Simulation summary

Crystal, Space group, Case, Theory, Electronic heat capacity coefficient γ [mJ/(mol K²)]
tetragonal Pt2Mo, I4/mmm, on the lattice of TaPt2, PBEsol+DMFT, 5.652
orthorhombic Cu3Sr2O5, Cmmm, -1% biaxial strain in the (010) plane, PBEsol+DMFT, 10.01